La₂Mg₃ in P4/mmm by r²SCAN => La 5d PDOS at E_F (states/eV/La atom) 1.14, La 4f PDOS at E_F (states/eV/La atom) 0.099
Ca3AgZn3 in C2/m by r²SCAN => Ca 3d PDOS at E_F (states/eV/Ca atom) 0.69, Ag 4d PDOS at E_F (states/eV/Ag atom) 0.033, Zn 3d PDOS at E_F (states/eV/Zn atom) 0.006
V₄RuRh₄ in I4/mmm by r²SCAN => V 3d PDOS at E_F (states/eV/V atom) 1.28, Ru 4d PDOS at E_F (states/eV/Ru atom) 0.46, Rh 4d PDOS at E_F (states/eV/Rh atom) 0.44
LaPd2ZnAl in P4/nmm by r²SCAN => La 5d PDOS at E_F (states/eV/La atom) 1.06, La 4f PDOS at E_F (states/eV/La atom) 0.10, Pd 4d PDOS at E_F (states/eV/Pd atom) 0.19, Zn 3d PDOS at E_F (states/eV/Zn atom) 0.007, Al 3p PDOS at E_F (states/eV/Al atom) 0.58